Q: What does r2SCAN+rVV10 give for NaCu2Se2 [Amm2]?
A: The net magnetic moment is 0.00 μB per formula unit.

Task: estimate the r2SCAN+rVV10 result for Ba5W4O15 [R-3m].
Answer: magnetic moment 0.00 μB/formula unit

Task: estimate the r2SCAN meta-GGA result for MnCu2SiO5 [P4/nmm] (remark: another spin order may be lower).
Answer: magnetic moment 3.00 μB per formula unit

Q: What does DFT (PBEsol) give for BiCrO3 [P4mm] (remark: not the ground state)?
A: The total magnetic moment is 2.98 μB per formula unit.